## Cs3K3TeS2Se3 (R3, #146)
DFT-r2SCAN results
cell volume V (hexagonal axes): 1457 Å³
number of formula units Z: 3
volume per atom: 40.48 Å³

## Hf2OS3 (P21/m, #11)
r2SCAN+rVV10 results
cell volume V: 239.3 Å³
number of formula units Z: 2

## Ge5Si7 (Pmm2, #25)
PET-OMAD-S (machine-learned potential) results
cell volume V (12 atoms): 252.1 Å³

## Ti3MnFe2 intermetallic (P4/mmm, #123)
DFT-PBEsol results
cell volume V (Z = 1): 75.01 Å³
volume per atom: 12.50 Å³

## MgSiO3 post-perovskite (Cmcm)
LAK results
cell volume V (20 atoms): 163.4 Å³

## CsNa4Cl5 (cesium sodium chloride) (Immm, #71)
DFT-HSE06 results
cell volume V: 549.2 Å³
number of formula units Z: 2

## ZnSnO3 (zinc tin oxide) (Amm2, #38)
B3LYP results
cell volume V (10 atoms): 171.8 Å³
volume per atom: 17.18 Å³

## Na3PO4 (Pmn21, #31)
r2SCAN+rVV10 results
cell volume V: 213.9 Å³
number of atoms in the cell: 16

## CuB3P2S2 (P-4m2, #115)
DFT-HSE06 results
cell volume V: 103.5 Å³
number of formula units Z: 1

## La2Se2S (Cmc21, #36)
r2SCAN+rVV10 results
cell volume V: 558.2 Å³
number of atoms in the cell: 20
volume per atom: 27.91 Å³

## Cs2Rb2HgSb2 (cesium rubidium mercury antimonide) (R-3m, #166)
PET-MAD-S 1.6 (machine-learned potential) results
cell volume V (hexagonal axes, Z = 3): 1104 Å³

## MgIrSb (magnesium iridium antimonide) (F-43m, #216)
DFT-r2SCAN results
cell volume V (Z = 4): 240.3 Å³

## CoZn3 intermetallic (I4/mmm, #139)
DFT-r2SCAN results
cell volume V: 101.8 Å³
number of formula units Z: 2

## tetragonal Ru2Sn3
PET-MAD-S 1.6 (machine-learned potential) results
cell volume V: 381.4 Å³
number of atoms in the cell: 20
volume per atom: 19.07 Å³

## Cr2O5 (chromium oxide) (Pmmn, #59)
r2SCAN+U+rVV10 results
cell volume V: 176.8 Å³
number of formula units Z: 2

## TiSn2O6 (titanium tin oxide) (P42/mnm, #136)
DFT-r2SCAN results
cell volume V: 207.5 Å³
number of formula units Z: 2

## RbSr10SnSb9 (rubidium strontium tin antimonide) (Cc, #9)
r2SCAN+rVV10 results
cell volume V (84 atoms): 2902 Å³
volume per atom: 34.55 Å³

## VAs (vanadium arsenide) (P63/mmc, #194)
DFT-PBEsol results
cell volume V (Z = 2): 58.92 Å³

## K2CaMgAs2 (potassium calcium magnesium arsenide) (P-4m2, #115)
r2SCAN+rVV10 results
cell volume V (Z = 1): 176.1 Å³
volume per atom: 29.35 Å³

## Ru3GaAl2 intermetallic (Cmmm, #65)
DFT-r2SCAN results
cell volume V (Z = 2): 159.9 Å³

## Ta3NbS8 (R3m)
r2SCAN+D3(BJ) results
cell volume V (hexagonal axes): 700.3 Å³
number of formula units Z: 3

## GaAl5N3As3 (P3m1)
DFT-PBEsol results
cell volume V (12 atoms): 190.9 Å³
volume per atom: 15.91 Å³

## Ti2PtS4Se2 (Cm)
PET-OMat-S+D3(BJ) (machine-learned potential) results
cell volume V (Z = 2): 345.0 Å³

## K2CuCoH6 (potassium copper cobalt hydride) (P-3m1, #164)
DFT-HSE06 results
cell volume V: 128.8 Å³
number of atoms in the cell: 10